Simulation summary

[r2SCAN] tetragonal ordered Mg₀.₅Zn₂.₅Ag₂ (space group #123): density of states at the Fermi level = 0.23 per eV per atom
[HSE06] monoclinic DyNa₃Cl₆ (space group #14), point defect Ca_Dy (remark: further charges may be stable; 4f levels left out): E(−1/0) - E_VBM = 0.93 eV, E_CBM - E(−1/0) = 5.84 eV
[r²SCAN+rVV10] GeS glass (atomic ratio Ge:S = 15:85) (remark: a learned potential made the glass; this method failed its lab check; its conductivities tend to be low): thermal conductivity at 100 K from Allen-Feldman theory = 0.137 W m-1 K-1, thermal conductivity at 150 K from Allen-Feldman theory = 0.150 W m-1 K-1, thermal conductivity at 200 K from Allen-Feldman theory = 0.156 W m-1 K-1, thermal conductivity at 250 K from Allen-Feldman theory = 0.159 W m-1 K-1, thermal conductivity at 400 K from Allen-Feldman theory = 0.163 W m-1 K-1, thermal conductivity at 500 K from Allen-Feldman theory = 0.165 W m-1 K-1
[r2SCAN] orthorhombic PdCuO₃ (space group #65): volume per atom = 10.6 A^3/atom